- ZrRhCuGa in F-43m: DFT (r2SCAN) E above hull 105 meV atom⁻¹, cohesive energy of the solid 5.04 eV/atom, DOS at the Fermi level 0.64 per eV per atom, bare Sommerfeld coefficient 6.04 mJ/(mol K²), D_calc 8.86 g/cm^3
- CrFe2Ir9 in P-3m1, trigonal: PBEsol+DMFT linear specific heat coefficient γ 45.84 mJ/(mol K²)
- Mg2Rh4InSn in P4/mmm, tetragonal: DFT (r2SCAN) E above hull 0.0 meV atom⁻¹, cohesive energy of the solid 4.52 eV/atom, DOS at the Fermi level 0.19 per eV per atom, bare Sommerfeld coefficient 3.52 mJ/(mol K²), D_calc 9.28 g/cm^3, spin-orbit-corrected formation energy per atom -0.658 eV/atom
- Cr2SnV3(PO4)6 in P1, triclinic: r2SCAN+U E above hull 67 meV atom⁻¹, DOS at the Fermi level 0.27 per eV per atom, bare Sommerfeld coefficient 22.3 mJ/(mol K²), D_calc 3.57 g/cm^3, spin-orbit-corrected formation energy per atom -2.415 eV/atom
- Bi2CrS4 in P21/m, monoclinic: PET-OMat, harmonic, on a structure that the potential relaxed and DFT didn't MLIP ratio of the top to the bottom of the first phonon gap (1 if gapless) 1, zero-point energy from a machine-learned potential 32.5 meV atom⁻¹, vibrational contribution to the entropy at T = 298 K (ML potential) 247.1 J/(mol K)
- MnCoNi2 in I4/mmm, tetragonal: DFT (r2SCAN) E above hull 84 meV atom⁻¹, cohesive energy of the solid 4.41 eV/atom, DOS at the Fermi level 0.66 per eV per atom, bare Sommerfeld coefficient 6.24 mJ/(mol K²), D_calc 8.44 g/cm^3
- CoNi2Zn in P4/mmm: PBEsol+DMFT linear specific heat coefficient γ 66.04 mJ/(mol K²)
- AgIn2SbTe2 in I-4m2, tetragonal: r2SCAN, harmonic vibrational zero-point energy at the r²SCAN level 19.4 meV atom⁻¹, S_vib(298 K, r2SCAN) 283.8 J/(mol K)